Computed values

[r2SCAN+rVV10] La4As2SeS (space group Imma, #74): real permittivity ε′ at 633 nm = 5.5, ε2 at 633 nm = 1.2
[r2SCAN] Y-Mg-Pd compound YMg2Pd9 (space group P4/mmm, #123): real permittivity ε′ at 633 nm = 1.8, ε2 at 633 nm = 18